Simulation summary

aluminate sodalite Al6O16Sr4W (space group I-43m)
functional: r²SCAN
bulk modulus: 86 GPa

Cd3ZnSTe3 (space group R3m)
functional: PET-OMat-S+D3(BJ) (machine-learned potential)
bulk modulus: 45 GPa

FeMo2Se4 (space group P-1)
functional: r²SCAN
bulk modulus: 51 GPa

Y2ScRhAl3Si2 (space group Amm2)
functional: r²SCAN
bulk modulus: 108 GPa

Co8RuS8 (space group Fm-3m)
functional: r²SCAN
bulk modulus: 125 GPa

NdMnGeH (space group P4/nmm)
functional: r²SCAN
bulk modulus: 79 GPa

AgLa2 (space group P4/mmm)
functional: HSE06
bulk modulus: 35 GPa

GaHgSbTe (space group R3m)
functional: r2SCAN+rVV10
bulk modulus: 49 GPa